Calculated properties

Crystal	Space group	Theory	Result
W₂CaSrS₆	P4/mmm	PBE	cell volume V 215.2 Å³; number of atoms in the cell 10
Pb₂Al₂KCs	P4mm	SevenNet-0 (machine-learned potential)	volume of the conventional unit cell (6 atoms) 225.7 Å³
WAlInO₆	P3̄1c	r2SCAN	unit-cell volume 197.5 Å³; number of atoms in the cell 18
BiAsS₃	Pmn2₁	r²SCAN+D3(BJ)-ATM	conventional cell volume (20 atoms) 485.7 Å³